With r2SCAN, we obtain for rhombohedral Sc4Pt2Ag (R-3m) an asymmetry parameter of the electric field gradient at Ag of 0.00.